{"formula": "antifluorite Rb2O", "sg": "Fm-3m", "xc": "B3LYP", "cell parameter a [angstrom]": 6.874, "experiment": "a = 6.754 Å (fluorite or antifluorite type)"}
{"formula": "MnTe", "sg": "F-43m", "xc": "DFT (PBEsol)", "cell parameter a [angstrom]": 6.242, "crystallographic density D_x [g/cm^3]": 4.986, "average distance from each atom to its closest neighbor [angstrom]": 2.703, "minimum first-shell coordination distance d_min of Te [angstrom]": 2.703, "maximum first-shell bond length around tellurium [angstrom]": 2.703, "experiment": "a = 6.338 Å (α, zinc blende, 298 K); MnTe (hexagonal, P63/mmc): density 6 g/cm³ (298 K)"}